{"formula": "InAsS₃", "sg": "Pnma", "xc": "r²SCAN+rVV10", "nearest-neighbour As–S distance [angstrom]": 2.28, "nearest-neighbour In–S distance [angstrom]": 2.54}
{"formula": "Cs₂CdF₄", "sg": "I4/mmm", "xc": "r2SCAN meta-GGA", "nearest-neighbour Cd–F distance [angstrom]": 2.21, "nearest-neighbour Cs–F distance [angstrom]": 2.98}
{"formula": "LaScNpO₆", "sg": "P3̄1c", "xc": "r2SCAN meta-GGA", "nearest-neighbour Np–O distance [angstrom]": 2.06, "nearest-neighbour Sc–O distance [angstrom]": 2.11, "nearest-neighbour La–O distance [angstrom]": 2.46}
{"formula": "La₂Pt₂Cu", "sg": "C2/m", "xc": "r2SCAN meta-GGA", "nearest-neighbour Pt–Cu distance [angstrom]": 2.51, "nearest-neighbour La–Pt distance [angstrom]": 3.01}
{"formula": "SrPd₁₁Si", "sg": "C2/m", "xc": "r2SCAN meta-GGA", "nearest-neighbour Pd–Si distance [angstrom]": 2.35, "minimum Pd–Pd interatomic distance [angstrom]": 2.59, "nearest-neighbour Sr–Pd distance [angstrom]": 3.22}
{"formula": "CaCo₂SiAs", "sg": "I4mm", "xc": "r2SCAN meta-GGA", "nearest-neighbour Co–Si distance [angstrom]": 2.25, "nearest-neighbour Co–As distance [angstrom]": 2.32, "nearest-neighbour Ca–As distance [angstrom]": 3.06}
{"formula": "AuCr4Se8", "sg": "F-43m", "xc": "r2SCAN meta-GGA", "nearest-neighbour Cr–Se distance [angstrom]": 2.48, "nearest-neighbour Au–Se distance [angstrom]": 2.50}
{"formula": "NbWMo₂B₄", "sg": "Amm2", "xc": "r2SCAN meta-GGA", "minimum B–B interatomic distance [angstrom]": 1.84, "nearest-neighbour Mo–B distance [angstrom]": 2.32, "nearest-neighbour W–B distance [angstrom]": 2.33, "nearest-neighbour Nb–B distance [angstrom]": 2.36}
{"formula": "V₅CrFe₄", "sg": "P4/mmm", "xc": "r2SCAN meta-GGA", "nearest-neighbour V–Fe distance [angstrom]": 2.53, "nearest-neighbour V–Cr distance [angstrom]": 2.56}
{"formula": "BeInF5", "sg": "C2/c", "xc": "r2SCAN meta-GGA", "nearest-neighbour Be–F distance [angstrom]": 1.54, "nearest-neighbour In–F distance [angstrom]": 2.07}
{"formula": "Ce3NiPt2InSn2", "sg": "Amm2", "xc": "r2SCAN meta-GGA", "nearest-neighbour Ni–Sn distance [angstrom]": 2.70, "nearest-neighbour Ni–In distance [angstrom]": 2.78, "nearest-neighbour Pt–In distance [angstrom]": 2.94, "nearest-neighbour Ce–Pt distance [angstrom]": 3.05}
{"formula": "Sc₃AsPO", "sg": "P2₁/m", "xc": "r2SCAN meta-GGA", "nearest-neighbour Sc–O distance [angstrom]": 2.06, "nearest-neighbour Sc–P distance [angstrom]": 2.59, "nearest-neighbour Sc–As distance [angstrom]": 2.72}
{"formula": "FrPdPo", "sg": "C2/m", "xc": "r²SCAN+rVV10", "nearest-neighbour Pd–Po distance [angstrom]": 2.70, "nearest-neighbour Fr–Pd distance [angstrom]": 3.48}
{"formula": "V2Co3Ga", "sg": "Cmmm", "xc": "r2SCAN meta-GGA", "nearest-neighbour V–Co distance [angstrom]": 2.42, "nearest-neighbour Co–Ga distance [angstrom]": 2.52}
{"formula": "BaZnAm₂O₅", "sg": "I4/mcm", "xc": "r2SCAN meta-GGA", "nearest-neighbour Zn–O distance [angstrom]": 1.95, "nearest-neighbour Am–O distance [angstrom]": 2.28, "nearest-neighbour Ba–O distance [angstrom]": 2.90}
{"formula": "LaBi3V4O16", "sg": "C222", "xc": "r2SCAN meta-GGA", "nearest-neighbour V–O distance [angstrom]": 1.71, "nearest-neighbour Bi–O distance [angstrom]": 2.37, "nearest-neighbour La–O distance [angstrom]": 2.46}
{"formula": "AlCrSnO6", "sg": "P42nm", "xc": "r²SCAN+U", "nearest-neighbour Cr–O distance [angstrom]": 1.86, "nearest-neighbour Al–O distance [angstrom]": 1.89, "nearest-neighbour Sn–O distance [angstrom]": 2.02}
{"formula": "NbNi₄B₂", "sg": "Cmmm", "xc": "r2SCAN meta-GGA", "minimum B–B interatomic distance [angstrom]": 1.76, "nearest-neighbour Ni–B distance [angstrom]": 2.09, "nearest-neighbour Nb–B distance [angstrom]": 2.53}
{"formula": "Ni2PtZn", "sg": "I4/mmm", "xc": "r2SCAN meta-GGA", "nearest-neighbour Ni–Pt distance [angstrom]": 2.59, "nearest-neighbour Ni–Zn distance [angstrom]": 2.59}
{"formula": "BaGe3", "sg": "P63/mmc", "xc": "r2SCAN meta-GGA", "minimum Ge–Ge interatomic distance [angstrom]": 2.58, "nearest-neighbour Ba–Ge distance [angstrom]": 3.46}
{"formula": "ScMn6Sn2Ge4", "sg": "P6/mmm", "xc": "r2SCAN meta-GGA", "nearest-neighbour Mn–Ge distance [angstrom]": 2.54, "nearest-neighbour Mn–Sn distance [angstrom]": 2.72, "nearest-neighbour Sc–Sn distance [angstrom]": 2.78}
{"formula": "La₃ZnO", "sg": "Cmcm", "xc": "r²SCAN+rVV10", "nearest-neighbour La–O distance [angstrom]": 2.57, "nearest-neighbour La–Zn distance [angstrom]": 3.16}
{"formula": "K₃TlPu₂S₆", "sg": "C2/m", "xc": "r²SCAN+rVV10", "nearest-neighbour Pu–S distance [angstrom]": 2.71, "nearest-neighbour K–S distance [angstrom]": 3.01, "nearest-neighbour Tl–S distance [angstrom]": 3.07}
{"formula": "Ta2VS6", "sg": "Cm", "xc": "r²SCAN+rVV10", "nearest-neighbour V–S distance [angstrom]": 2.42, "nearest-neighbour Ta–S distance [angstrom]": 2.45}